{"formula": "TaPt2", "sg": "Cmcm, #63", "xc": "r²SCAN with the coupling to phonons", "electronic heat capacity coefficient γ_el (r2SCAN functional) [mJ/(mol K²)]": 3.48}
{"formula": "Hf5TaC6", "sg": "C2/m", "xc": "r²SCAN with the coupling to phonons", "electronic heat capacity coefficient γ_el (r2SCAN functional) [mJ/(mol K²)]": 5.64}
{"formula": "BaCu2Ga", "sg": "R-3m, #166", "xc": "r²SCAN with the coupling to phonons", "electronic heat capacity coefficient γ_el (r2SCAN functional) [mJ/(mol K²)]": 6.34}
{"formula": "DyHfB4", "sg": "P6/mmm, #191", "xc": "r²SCAN with the coupling to phonons", "electronic heat capacity coefficient γ_el (r2SCAN functional) [mJ/(mol K²)]": 3.73}
{"formula": "Ti2NbCN2", "sg": "P-3m1", "xc": "r²SCAN with the coupling to phonons", "electronic heat capacity coefficient γ_el (r2SCAN functional) [mJ/(mol K²)]": 6.72}
{"formula": "Ti3NbC4", "sg": "I4/mmm, #139", "xc": "r²SCAN with the coupling to phonons", "electronic heat capacity coefficient γ_el (r2SCAN functional) [mJ/(mol K²)]": 6.18}